UCoGa in P-62m
functional: DFT (r2SCAN)
net moment m per formula unit: 1.60 Bohr magnetons

Y2Mn3CoGa4 in P-4m2
functional: DFT (r2SCAN)
remark: not the ground state
net moment m per formula unit: 11.78 Bohr magnetons

PdAu3Bi2 in R-3m
functional: DFT-PBE
net moment m per formula unit: 0.00 Bohr magnetons

half-Heusler NiMnSb
functional: WC
net moment m per formula unit: 4.00 Bohr magnetons

InI in Fm-3m
functional: r2SCAN+rVV10
net moment m per formula unit: 0.00 Bohr magnetons

CoCrH6 in R-3
functional: DFT-PBEsol
remark: another spin order may be lower
net moment m per formula unit: 3.01 Bohr magnetons

Sr2Zn5Si in Cmcm
functional: DFT (r2SCAN)
net moment m per formula unit: 0.36 Bohr magnetons

MnCoPt2 in P4/mmm
functional: DFT-PBEsol
remark: not the ground state
net moment m per formula unit: 5.22 Bohr magnetons

LiClO4 in Cc
functional: r2SCAN+rVV10
net moment m per formula unit: 0.00 Bohr magnetons

La6YCd in Fm-3m
functional: DFT-PBEsol
net moment m per formula unit: 0.00 Bohr magnetons

HfSnO4 in Cmmm
functional: r2SCAN+rVV10
net moment m per formula unit: 0.00 Bohr magnetons

LiCuRuF6 in C2
functional: r2SCAN+rVV10
net moment m per formula unit: 2.00 Bohr magnetons

SnO in P-43m
functional: DFT-PBE
net moment m per formula unit: 0.00 Bohr magnetons

Sb2Se2S in R-3m
functional: DFT (r2SCAN)
net moment m per formula unit: 0.00 Bohr magnetons

RbBiO3 in Pm-3m
functional: DFT (r2SCAN)
net moment m per formula unit: 0.00 Bohr magnetons

MgRuRhIrGeSi in Pnma
functional: DFT (r2SCAN)
net moment m per formula unit: 0.00 Bohr magnetons

PbLa2Te4 in I-42d
functional: r2SCAN+rVV10
net moment m per formula unit: 0.00 Bohr magnetons

Bi2Si3O9 in P6_3/m
functional: hybrid DFT (HSE06)
net moment m per formula unit: 0.00 Bohr magnetons

Ca2CuAgNiO2S2 in I-4m2
functional: DFT (LDA)
net moment m per formula unit: 0.31 Bohr magnetons

PbInTiS4 in Pnma
functional: DFT (r2SCAN)
remark: the magnetic order is undecided
net moment m per formula unit: 1.00 Bohr magnetons

CuCoI3 in P6_3
functional: r2SCAN+U+rVV10
net moment m per formula unit: 0.00 Bohr magnetons

Re3Ni in Pm-3m
functional: DFT (r2SCAN)
net moment m per formula unit: 0.00 Bohr magnetons

Tl3LaPu2S6 in C2/m
functional: r2SCAN+rVV10
net moment m per formula unit: 0.00 Bohr magnetons

NbV2MoO6 in R3
functional: DFT-PBEsol
remark: doubtful; another spin order may be lower
net moment m per formula unit: 2.81 Bohr magnetons